{"compound": "rhombohedral Ba3TiS4O", "space_group": "R3m, rhombohedral", "method": "HSE06", "unit cell volume (hexagonal axes, 27 atoms) [Å³]": 799.1}
{"compound": "cubic NiCuAl2", "space_group": "Fm-3m, cubic", "method": "PBEsol", "unit cell volume (16 atoms) [Å³]": 195.7, "volume per atom [Å³]": 12.23}